DFT results

[DFT-r2SCAN] Ti2GeSi in P21/m (remark: may be too low, without LO-TO splitting): phonon cut-off frequency ν_max = 460 cm-1
[r2SCAN with HSE06 band edges] AlGaN2(10-10) contacted by ZrOs (remark: this method failed its lab check): Schottky barrier Φn = 1.01 eV, Schottky barrier Φp = 3.18 eV
[r2SCAN with the coupling to phonons] tetragonal Mg4Ag5In in No. 123: Sommerfeld constant from r2SCAN with any spin-orbit coupling correction included = 8.43 mJ/(mol K²)
[DFT-PBEsol] orthorhombic ScAgSnS3 in No. 36: transverse wave speed cT in a polycrystalline solid = 2.150 km/s, Debye temperature ΘD from the average sound velocity = 256.6 K